Simulation summary

Task: estimate the PBEsol+DMFT result for Nb3ReSe8 (space group Cm).
Answer: Sommerfeld parameter γ 20.60 mJ/(mol K²)

Q: What does PBEsol+DMFT give for Cl1 Cu1 La1 O7 Sb2 (space group P4/mmm)?
A: The Sommerfeld parameter γ is 22.61 mJ/(mol K²).

Q: What does PBEsol+DMFT give for the (100) surface of Ca1 Co1 Sb2 (space group P4/nmm) (8.5 Å film)?
A: The Sommerfeld parameter γ is 8.532 mJ/(mol K²).

Q: What does PBEsol+DMFT give for Ir1 La4 Ru1 (space group Cmmm)?
A: The Sommerfeld parameter γ is 8.976 mJ/(mol K²).

Q: What does PBEsol+DMFT give for In1 Pd3 (space group Immm)?
A: The Sommerfeld parameter γ is 2.872 mJ/(mol K²).

Task: estimate the PBEsol+DMFT result for the (11$\bar{2}$0) surface of Bi1 Se2 Ti1 (space group P$\bar{6}$m2) (5.2 Å film).
Answer: Sommerfeld parameter γ 3.956 mJ/(mol K²)

Task: estimate the PBEsol+DMFT result for Cu3 Ni3 Pt1 (space group R3m).
Answer: Sommerfeld parameter γ 49.763 mJ/(mol K²)

Q: What does PBEsol+DMFT give for Co2 Fe2 Ni1 (space group R3m)?
A: The Sommerfeld parameter γ is 82.15 mJ/(mol K²).

Q: What does PBEsol+DMFT give for Co2 Pt1 (space group P$\bar{3}$m1) (-1% biaxial strain in the (0001) plane)?
A: The Sommerfeld parameter γ is 45.42 mJ/(mol K²).

Task: estimate the PBEsol+DMFT result for C3 N1 Ti3 V1 (space group R3m).
Answer: Sommerfeld parameter γ 7.024 mJ/(mol K²)

Task: estimate the PBEsol+DMFT result for Ca4 O10 V3 (space group I4/mmm).
Answer: Sommerfeld parameter γ 49.11 mJ/(mol K²)

Q: What does PBEsol+DMFT give for a (100) film of CaFe2SiP (about 8 Å thick, with Ba for the outermost Ca)?
A: The Sommerfeld parameter γ is 42.840 mJ/(mol K²).